Simulation summary

r2SCAN+rVV10 run on Rb2HfS3 in #62 finished: magnetic moment per formula unit = 0.00 μB
DFT-r2SCAN run on EuPt2 in #227 finished: net moment per formula unit = 6.98 μB
r2SCAN+rVV10 run on PbCdI4 in #12 finished: magnetic moment per formula unit = 0.00 μB
DFT-r2SCAN run on ScIr4In4 in R-3m finished: total magnetization per formula unit = 0.00 μ_B
PBE+U run on LiBiVO4 in Imma finished: total magnetic moment per formula unit = 0.00 μB
DFT-r2SCAN run on In5SnSb3Te in #1 finished: magnetic moment = 0.00 μB/formula unit
DFT-r2SCAN run on Sr2TiGeO6 in #123 finished: magnetic moment per formula unit = 0.00 μB
DFT-r2SCAN run on BeTi(PO4)2 in #5 finished: net magnetic moment = 0.00 μB per formula unit
r2SCANh run on NaTl(IO3)2 in #146 finished: net moment = 0.00 μB/formula unit
DFT-r2SCAN run on Nd4Ni3Ga in #25 (remark: 4f moments left out) finished: total magnetic moment = 0.00 μB per formula unit
DFT-PBEsol run on Fe2CoNiGe8 in Immm (remark: another spin order may be lower) finished: magnetic moment per formula unit = 1.20 μB
DFT-r2SCAN run on P3N5 in #14 finished: net moment = 0.00 μB/formula unit
r2SCAN+U run on Ca2CrWO6 in #2 finished: net magnetic moment = 2.0 μB per formula unit
DFT-r2SCAN run on PrPdInO4 in #107 (remark: another spin order may be lower) finished: net magnetic moment = 1.76 μB/formula unit
r2SCAN+rVV10 run on B-Ta2O5 in #15 finished: magnetic moment = 0.00 μB/formula unit
r2SCAN+rVV10 run on Cu4TiTe4 in #215 finished: net moment = 0.00 μB/formula unit